Calculated properties

## ThTcAl (Pnma, #62)
r2SCAN results
energy above the convex hull: 0.0 meV per atom
cohesive energy: 5.71 eV atom⁻¹
DOS at the Fermi level: 0.43 per eV per atom
bare Sommerfeld coefficient: 3.03 mJ/(mol K²)
ρ_calc: 9.50 g/cm^3
SOC-corrected formation energy: -0.446 eV atom⁻¹

## Hf₂TaNi₉ (P4/mmm, #123)
r2SCAN results
energy above the convex hull: 85 meV per atom
cohesive energy: 5.58 eV atom⁻¹
DOS at the Fermi level: 0.87 per eV per atom
bare Sommerfeld coefficient: 24.7 mJ/(mol K²)
ρ_calc: 11.83 g/cm^3
SOC-corrected formation energy: -0.372 eV atom⁻¹

## CrFe3Rh4 (P4/mmm)
r2SCAN results
energy above the convex hull: 33 meV per atom
cohesive energy: 5.09 eV atom⁻¹
DOS at the Fermi level: 0.58 per eV per atom
bare Sommerfeld coefficient: 10.88 mJ/(mol K²)
ρ_calc: 9.66 g/cm^3

## TaGa₂Ge₂ (Pmma, #51)
a learned potential, harmonic, on a structure that the potential relaxed and DFT didn't results
upper-to-lower edge frequency ratio of the lowest phonon band gap (machine-learning potential, 1 if no gap): 1
MLIP zero-point energy E_ZPE: 31.1 meV per atom
S_vib (298 K, MLIP): 170.5 J/(mol K)

## IrPd₂AgO₆ (R3, #146)
PBEsol+DMFT results
electronic heat capacity coefficient: 16.85 mJ/(mol K²)

## Ta₂CSe₂ (P-3m1, #164)
r2SCAN+rVV10 results
energy above the convex hull: 0.0 meV per atom
cohesive energy: 6.88 eV atom⁻¹
DOS at the Fermi level: 0.16 per eV per atom
bare Sommerfeld coefficient: 1.95 mJ/(mol K²)
ρ_calc: 10.22 g/cm^3
SOC-corrected formation energy: -0.914 eV atom⁻¹

## NaCuO₂ (C2/m, #12)
r2SCAN+U, harmonic results
ratio of upper to lower edge of the lowest phonon band gap (r2SCAN+U, 1 if no gap): 1.17
zero-point energy (r2SCAN+U): 64.0 meV per atom
vibrational entropy at 298 K (r2SCAN+U): 80.4 J/(mol K)

## ordered ZnTe₀.₂₅Se₀.₅S₀.₂₅ (I-42m, #121)
r2SCAN results
isochoric heat capacity C_V at T = 50 K: 16.2 J/(mol K)
isochoric heat capacity C_V at T = 100 K: 32.4 J/(mol K)
isochoric heat capacity C_V at T = 200 K: 44.0 J/(mol K)
isochoric heat capacity C_V at T = 298 K: 47.0 J/(mol K)
isochoric heat capacity C_V at T = 600 K: 49.2 J/(mol K)
isochoric heat capacity C_V at T = 1000 K: 49.6 J/(mol K)

## RbMgP (P4/nmm, #129)
r2SCAN+rVV10 results
50 K vibrational entropy: 12.6 J/(mol K)
100 K vibrational entropy: 35.1 J/(mol K)
200 K vibrational entropy: 73.2 J/(mol K)
298 K vibrational entropy: 99.9 J/(mol K)
600 K vibrational entropy: 150.0 J/(mol K)
1000 K vibrational entropy: 187.8 J/(mol K)

## Am₃AsSe₂ (Immm, #71)
r2SCAN+rVV10 results
energy above the convex hull: 0.0 meV per atom
cohesive energy: 4.62 eV atom⁻¹
DOS at the Fermi level: 0.64 per eV per atom
bare Sommerfeld coefficient: 9.06 mJ/(mol K²)
ρ_calc: 10 g/cm^3
SOC-corrected formation energy: -1.888 eV atom⁻¹

## HfZr₂CrC₄ (P-1, #2), chemically ordered, C2/m
PBEsol+DMFT results
electronic heat capacity coefficient: 44.624 mJ/(mol K²)

## FeGa (Cmcm, #63)
PBEsol+DMFT results
remark: not the ground state
electronic heat capacity coefficient: 34.96 mJ/(mol K²)

## Tl₃Pb₂PuTe₆ (C2/m, #12)
r2SCAN+rVV10 results
energy above the convex hull: 47 meV per atom
cohesive energy: 3.23 eV atom⁻¹
DOS at the Fermi level: 0.57 per eV per atom
bare Sommerfeld coefficient: 16.2 mJ/(mol K²)
ρ_calc: 8.19 g/cm^3
SOC-corrected formation energy: -0.519 eV atom⁻¹

## Hf2V3Ni (R-3m), on the lattice of Ta2V3Ni
PBEsol+DMFT results
electronic heat capacity coefficient: 16.308 mJ/(mol K²)

## Sb₂Se₂S (R-3m, #166)
r2SCAN+rVV10 results
50 K vibrational entropy: 36.5 J/(mol K)
100 K vibrational entropy: 90.0 J/(mol K)
200 K vibrational entropy: 165.0 J/(mol K)
298 K vibrational entropy: 212.5 J/(mol K)
600 K vibrational entropy: 298.0 J/(mol K)
1000 K vibrational entropy: 361.5 J/(mol K)

## Zr₆MnAg (I4/mmm, #139)
r2SCAN results
energy above the convex hull: 106 meV per atom
cohesive energy: 4.99 eV atom⁻¹
DOS at the Fermi level: 0.93 per eV per atom
bare Sommerfeld coefficient: 17.60 mJ/(mol K²)
ρ_calc: 6.94 g/cm^3

## CaEu3N2H2 (Cm)
r2SCAN results
energy above the convex hull: 11 meV per atom
cohesive energy: 3.79 eV atom⁻¹
DOS at the Fermi level: 0.50 per eV per atom
bare Sommerfeld coefficient: 9.36 mJ/(mol K²)
ρ_calc: 6.43 g/cm^3

## LaNiRh₂Ga₄ (R-3m, #166)
r2SCAN results
energy above the convex hull: 58 meV per atom
cohesive energy: 4.52 eV atom⁻¹
DOS at the Fermi level: 0.45 per eV per atom
bare Sommerfeld coefficient: 8.48 mJ/(mol K²)
ρ_calc: 8.35 g/cm^3

## MnP₂O₇ (P-1, #2)
r2SCAN+U results
50 K vibrational entropy: 6 J/(mol K)
100 K vibrational entropy: 27 J/(mol K)
200 K vibrational entropy: 81 J/(mol K)
298 K vibrational entropy: 134 J/(mol K)
600 K vibrational entropy: 263 J/(mol K)
1000 K vibrational entropy: 377 J/(mol K)

## V₃RuRh₆ (P2₁/m, #11)
r2SCAN results
energy above the convex hull: 41 meV per atom
cohesive energy: 5.66 eV atom⁻¹
DOS at the Fermi level: 0.73 per eV per atom
bare Sommerfeld coefficient: 17.2 mJ/(mol K²)
ρ_calc: 10.72 g/cm^3

## SrRhTeO₆ (P312, #149)
r2SCAN results
50 K vibrational entropy: 13.5 J/(mol K)
100 K vibrational entropy: 45.9 J/(mol K)
200 K vibrational entropy: 114.3 J/(mol K)
298 K vibrational entropy: 173.7 J/(mol K)
600 K vibrational entropy: 306.0 J/(mol K)
1000 K vibrational entropy: 414.9 J/(mol K)

## BaSr₂S₃ (P-3m1, #164)
r2SCAN+rVV10 results
isochoric heat capacity C_V at T = 50 K: 47.4 J/(mol K)
isochoric heat capacity C_V at T = 100 K: 100.8 J/(mol K)
isochoric heat capacity C_V at T = 200 K: 133.8 J/(mol K)
isochoric heat capacity C_V at T = 298 K: 142.2 J/(mol K)
isochoric heat capacity C_V at T = 600 K: 147.6 J/(mol K)
isochoric heat capacity C_V at T = 1000 K: 148.8 J/(mol K)

## Sc3RuGa2Al3 (P-62m)
r2SCAN results
energy above the convex hull: 0.0 meV per atom
cohesive energy: 4.59 eV atom⁻¹
DOS at the Fermi level: 0.42 per eV per atom
bare Sommerfeld coefficient: 9.00 mJ/(mol K²)
ρ_calc: 4.79 g/cm^3

## LuScFe₄C₄ (F222, #22)
PBEsol+DMFT results
electronic heat capacity coefficient: 17.19 mJ/(mol K²)

## Zr₂Mn₃Ir (R-3m, #166)
r2SCAN results
energy above the convex hull: 0.0 meV per atom
cohesive energy: 5.17 eV atom⁻¹
DOS at the Fermi level: 0.80 per eV per atom
bare Sommerfeld coefficient: 11.28 mJ/(mol K²)
ρ_calc: 9.14 g/cm^3
SOC-corrected formation energy: -0.471 eV atom⁻¹

## AgIn in which nickel replaces 4 of 10 silver atoms
r2SCAN results
remark: it fails the test of stability
volume change relative to the constituent elements: -6.32 %
heat of formation: -0.0405 eV/atom
ΔE vs. competing phases: 0.0994 eV/atom

## ZrCo₂In (Immm, #71)
PBEsol+DMFT results
electronic heat capacity coefficient: 32.584 mJ/(mol K²)

## V₃Zn₂N (P4₁32, #213)
r2SCAN+DMFT at 600 K with a fixed double counting results
magnetic-ion contribution to the states at the poorer edge of the DMFT gap (0 if there is no gap or a wide band sets it): 0.00 %
electronic heat capacity coefficient by DMFT: 4.50 mJ/(mol K²)

## Ta₂W₂As (P4mm, #99)
r2SCAN, harmonic, at constant volume results
harmonic phonon specific heat C_ph at 298 K using the r2SCAN functional: 118.0 J/(mol K)

## La₃GaP₄ (P2₁/m, #11)
PET-MAD, harmonic, on a structure that the potential relaxed and DFT didn't results
upper-to-lower edge frequency ratio of the lowest phonon band gap (machine-learning potential, 1 if no gap): 1.03
MLIP zero-point energy E_ZPE: 31.6 meV per atom
S_vib (298 K, MLIP): 272.0 J/(mol K)

## Ca4Pd2Ag3 (P-3m1)
r2SCAN results
energy above the convex hull: 56 meV per atom
cohesive energy: 3.21 eV atom⁻¹
DOS at the Fermi level: 0.40 per eV per atom
bare Sommerfeld coefficient: 8.46 mJ/(mol K²)
ρ_calc: 5.63 g/cm^3

## AgRuGa (Pmmm)
PBEsol+DMFT results
electronic heat capacity coefficient: 4.656 mJ/(mol K²)